MACE-MPA-0 (machine-learned potential) gives InSb a cell volume of 289.0 Å³ and a number of formula units Z of 4.

RPBE gives hexagonal Ba₃C in P6₃/mcm a cell volume of 363.9 Å³, a number of atoms in the cell of 8 and a volume per atom of 45.49 Å³.

r²SCAN gives ZnPdScO4 in C2/c a cell volume (Z = 4) of 327.6 Å³ and a volume per atom of 11.70 Å³.

r2SCAN+rVV10 gives orthorhombic MgIrAs₂Se₆ in Pbca a cell volume (80 atoms) of 1708 Å³.